First-principles data

Compound	Symmetry	Case	Functional	Mean relative phonon linewidth at 300 K (BTE, PBEsol) [%]
Sr<sub>3</sub>CaO<sub>4</sub>	Pm-3m, cubic	temperature: 300, grain: 20	Boltzmann equation in PBEsol	25.60